Computed values

- Fe6AlGe (R-3m): r²SCAN conventional cell volume (hexagonal axes) 288.0 Å³, number of atoms in the cell 24
- CrTiSe2 (chromium titanium selenide) (P-3m1): r²SCAN conventional cell volume 74.76 Å³, number of formula units Z 1, volume per atom 18.69 Å³